Calculated properties

Task: estimate the MACE-MPA-0 (machine-learned potential) result for Ca2LaBiO6 (space group C2/m).
Answer: unit cell volume 312.6 Å³ and number of formula units Z 2

Task: estimate the AM05 result for Pb3O4 (space group P42/mbc).
Answer: unit cell volume 533.1 Å³ and number of atoms in the cell 28

Task: estimate the PET-OMat-S (machine-learned potential) result for Fe4ULiSb4 (space group Cmmm, No. 65).
Answer: unit cell volume (Z = 2) 395.7 Å³

Task: estimate the r2SCAN result for Ti2CoTe4 (space group C2/m, No. 12).
Answer: unit cell volume (14 atoms) 332.6 Å³ and volume per atom 23.76 Å³

Q: What does SevenNet-l3i5+D3(BJ) (machine-learned potential) give for B2Se2ClF (space group Amm2, No. 38)?
A: The unit cell volume is 589.4 Å³, the number of formula units Z is 4 and the volume per atom is 24.56 Å³.

Q: What does r2SCAN give for Ir6Ba4O19 (space group I23, No. 197)?
A: The unit cell volume is 839.8 Å³, the number of formula units Z is 2 and the volume per atom is 14.48 Å³.

Task: estimate the HSE06 result for Ga6P3Sb2As (space group Cm, No. 8).
Answer: unit cell volume 561.5 Å³ and number of atoms in the cell 24

Task: estimate the r2SCAN result for Ta2TeS3 (space group P2_1/m, No. 11).
Answer: unit cell volume 276.1 Å³ and number of formula units Z 2

Q: What does r²SCAN+SOC give for V2ZrC2 (space group R-3m, No. 166)?
A: The unit cell volume (hexagonal axes) is 177.2 Å³ and the number of formula units Z is 3.

Q: What does PBEsol give for Zn2MgTe3 (space group P3m1, No. 156)?
A: The unit cell volume (12 atoms) is 356.5 Å³.

Task: estimate the r²SCAN+U result for NiTiP2O8 (space group P2_1/m, No. 11).
Answer: unit cell volume 274.1 Å³, number of atoms in the cell 24 and volume per atom 11.42 Å³

Task: estimate the r²SCAN+U result for CrRb2O3 (space group C2/c, No. 15).
Answer: unit cell volume (Z = 4) 408.0 Å³

Q: What does rMS-RPBEl give for Al2Ca3P4 (space group C2/c, No. 15)?
A: The unit cell volume (Z = 4) is 829.4 Å³.

Task: estimate the r2SCAN result for Y4CSn2 (space group I4/mmm, No. 139).
Answer: unit cell volume 365.8 Å³ and number of atoms in the cell 14

Task: estimate the r2SCAN result for HgO (space group R3m, No. 160).
Answer: unit cell volume (hexagonal axes) 312.2 Å³ and number of atoms in the cell 18

Q: What does r²SCAN+rVV10 give for SiO2 (space group C2)?
A: The unit cell volume is 1760 Å³ and the number of atoms in the cell is 120.

Q: What does rev-vdW-DF2 give for CaSCl (space group C2/m, No. 12)?
A: The unit cell volume (Z = 4) is 278.2 Å³.

Q: What does PET-OMat-S (machine-learned potential) give for Pt3Nb (space group Pmmn, No. 59)?
A: The unit cell volume is 127.6 Å³, the number of atoms in the cell is 8 and the volume per atom is 15.95 Å³.

Task: estimate the PBE result for AlGaP2 (space group R3m, No. 160).
Answer: unit cell volume (hexagonal axes) 250.8 Å³ and number of formula units Z 3

Task: estimate the rVV10 result for C3H9ClSi (space group P2_1/m, No. 11).
Answer: unit cell volume 298.2 Å³ and number of formula units Z 2

Task: estimate the r2SCAN result for LuHfN2 (space group R-3m).
Answer: unit cell volume (hexagonal axes) 147.4 Å³, number of formula units Z 3 and volume per atom 12.28 Å³

Task: estimate the PBE+U result for Pt2EuC2 (space group Fddd, No. 70).
Answer: unit cell volume (Z = 8) 605.2 Å³

Q: What does r2SCAN give for Sr3Ca2O5 (space group Cmmm)?
A: The unit cell volume is 329.2 Å³ and the number of atoms in the cell is 20.

Task: estimate the r²SCAN+U result for CdNpO4 (space group Cmmm).
Answer: unit cell volume 168.6 Å³ and number of formula units Z 2

Q: What does vdW-DF give for hexagonal CdSe?
A: The unit cell volume (4 atoms) is 124.0 Å³ and the volume per atom is 30.99 Å³.

Q: What does PBEsol give for Al2Ga4PSb5 (space group R3, No. 146)?
A: The unit cell volume (hexagonal axes) is 978.7 Å³, the number of atoms in the cell is 36 and the volume per atom is 27.19 Å³.

Task: estimate the PET-OMat-S (machine-learned potential) result for ScCu3S4 (space group Cmmm, No. 65).
Answer: unit cell volume 254.7 Å³ and number of formula units Z 2

Q: What does r²SCAN+rVV10 give for CoFeSi (space group P3m1, No. 156)?
A: The unit cell volume is 63.72 Å³ and the number of formula units Z is 2.

Q: What does r²SCAN+rVV10 give for Rb2ZnBr4 (space group Pnma)?
A: The unit cell volume (28 atoms) is 957.0 Å³.

Q: What does r²SCAN+rVV10 give for BiGa2P (space group I-42d, No. 122)?
A: The unit cell volume is 399.8 Å³ and the number of formula units Z is 4.

Q: What does PBEsol give for Nb2Ru2CN (space group Pm)?
A: The unit cell volume (6 atoms) is 72.85 Å³.

Task: estimate the r2SCAN result for GaRb2H5 (space group I4mm, No. 107).
Answer: unit cell volume (16 atoms) 291.4 Å³